With r2SCAN, we obtain for CoIrZrHf (F-43m, cubic) (remark: not the ground state) an elastic constant C12 of 128.5 GPa, an elastic constant C44 of 74.82 GPa, a largest local spin magnetic moment μ_spin of 1.693 μB, a VRH Poisson's ratio of 0.317, a longitudinal wave velocity of the polycrystalline aggregate of 4.662 km/s and a polycrystalline shear wave velocity of 2.415 km/s.

With PBEsol, we obtain for NiYO2 (P4/mmm, tetragonal) (fixed LaNiO2 cell) an elastic constant C12 of 134.9 GPa, an elastic constant C13 of 10.74 GPa, an elastic constant C33 of 182.5 GPa, an elastic constant C44 of 14.82 GPa and a VRH Poisson's ratio of 0.320.